DFT results

## Li3Ni2(CO3)4 [#1]
r²SCAN+U results
cell volume V (Z = 1): 223.0 Å³

## B4PAs2Sb [#160]
r²SCAN+rVV10 results
cell volume V (hexagonal axes, Z = 3): 339.9 Å³

## Mg2ZnIn [#65]
PET-OMat-S (machine-learned potential) results
cell volume V (Z = 2): 167.8 Å³

## Zn3In2O6 [#160]
BEEF-vdW results
cell volume V (hexagonal axes, 33 atoms): 444.8 Å³

## magnesium silicon nitride [#156]
PET-MAD-S 1.6 (machine-learned potential) results
cell volume V: 43.22 Å³
number of atoms in the cell: 4

## In [R-3m]
PET-OMat-S (machine-learned potential) results
cell volume V (hexagonal axes, 3 atoms): 84.17 Å³
volume per atom: 28.06 Å³

## Mg2PtRhCu4 [#139]
LDA results
cell volume V (16 atoms): 205.1 Å³

## B2 IrAl
PET-OMAD-S (machine-learned potential) results
cell volume V (2 atoms): 26.71 Å³

## Hf2CdC [#160]
PBEsol results
cell volume V (hexagonal axes): 205.8 Å³
number of atoms in the cell: 12

## AgSn [#63]
MACE-MPA-0 (machine-learned potential) results
cell volume V: 181.6 Å³
number of atoms in the cell: 8

## Nb2VNi [#40]
r2SCAN results
cell volume V: 240.8 Å³
number of atoms in the cell: 16

## Be3CdZn2Te6 [P3m1]
LDA results
cell volume V: 299.1 Å³
number of atoms in the cell: 12

## TaMo2Si6 [#21]
r2SCAN results
cell volume V (Z = 2): 245.9 Å³
volume per atom: 13.66 Å³

## BeCdGeS4 [#82]
r2SCAN results
cell volume V: 293.5 Å³
number of formula units Z: 2

## Nb2PtNi [#65]
r²SCAN+rVV10 results
cell volume V (Z = 2): 120.2 Å³
volume per atom: 15.02 Å³

## Pd4CuTe [Cmcm]
r2SCAN results
cell volume V (Z = 4): 373.7 Å³

## LaBi2O4I [#123]
r²SCAN+rVV10 results
cell volume V (8 atoms): 154.2 Å³
volume per atom: 19.28 Å³

## LaNiPdSnAs [#129]
r2SCAN results
cell volume V (Z = 2): 198.8 Å³

## Cs2BaMg2S4 [#12]
r²SCAN+D3(BJ)-ATM results
cell volume V: 559.9 Å³
number of atoms in the cell: 18

## Tl2Cd3Se4 [Pmc21]
r²SCAN+rVV10 results
cell volume V: 529.7 Å³
number of formula units Z: 2
volume per atom: 29.43 Å³

## CdHgZn2S4 [#156]
Stillinger-Weber (force field) results
cell volume V: 177.9 Å³
number of atoms in the cell: 8

## BaCoO2 [#129]
r2SCAN results
remark: not the ground state
cell volume V: 118.9 Å³
number of atoms in the cell: 8

## Cd2SeTe [#129]
PET-MAD-S 1.6 (machine-learned potential) results
cell volume V (8 atoms): 206.2 Å³

## ZrInSn [#63]
r²SCAN+SOC results
cell volume V (12 atoms): 272.3 Å³